Simulation summary

## RbCsAg₃AuP₂ (space group Cm, monoclinic)
DFT-HSE06 results
computed bandgap energy: 1.48 eV

## Mg₂AuZn (space group Fm3̄m, cubic)
DFT-r2SCAN results
free-carrier plasma energy without interband screening: 8.72 eV
energy of the lowest plasmon mode: 11.42 eV
quasi-static Q_LSPR (−ε1/ε2) at 633 nm: 2.6
solar absorptance αs (opaque): 14 %
luminous transmittance T_lum for a 10 nm thin film: 22 %
average interband ε₂ between 800 and 2500 nm: 34

## Os(0001)/1L PtSe₂ contact
r²SCAN+rVV10 results
ideal work of separation (unrelaxed): 1.728 J m-2
sheet-to-surface distance: 2.359 angstrom
work function Φ of the contact: 5.501 eV
vacuum level change (sheet-covered minus bare surface): -0.423 eV

## CaTi₂O₄ (space group Cmcm, orthorhombic), -0.5% biaxial strain in the (001) plane
DFT-PBEsol results
computed bandgap energy: 0.00 eV

## Ba₂ZnS₂F₂ (space group P4̄m2, tetragonal)
DFT-r2SCAN results
energy offset between the first and second valence bands: 0.00 eV

## CdCN₂ (cadmium cyanamide) (space group R3̄m, rhombohedral), N-on-Cd antisite
DFT-HSE06 results
trap level Et − Ev (+/−): 0.25 eV
trap depth Ec − Et (+/−): 3.38 eV

## RbUSe2F (space group P21/m)
r²SCAN+rVV10 results
largest spin magnetic moment in an atom-centered sphere: 1.61 μ_B

## pyrite-type RuS2 (space group Pa-3)
DFT-HSE06 results
clamped-ion dielectric permittivity ε(∞): 11.8
refraction index: 3.43
optical anisotropy Δn: 0.000
normal-incidence reflectivity from ε∞: 0.301
electronic polarizability volume: 8.34 Å³ per formula unit

## SrRhPF (space group P4/nmm, tetragonal)
DFT-r2SCAN results
reflectivity at 450 nm: 30 %
reflectivity at 550 nm: 33 %
reflectivity at 633 nm: 26 %
reflectivity at 650 nm: 24 %

## NdPd2O4 (space group I41/a), (001) surface, ending in half a plane of Pd over 2 O
DFT-r2SCAN results
specific surface energy: 1.81 J m-2

## NiSO4·H2O (space group C2/c)
PBE0 results
computed Eg (direct): 6.41 eV

## BaSr₃As₃ (space group P2₁3, cubic)
r²SCAN+rVV10 results
electronic density of states at the Fermi level N(EF): 0.99 per eV per atom